Hg center in 10-nm-thick Ga18In18N36; HSE06 multiphonon and radiative capture in SRH statistics; log₁₀ of the SRH-limited carrier lifetime: -5.95 s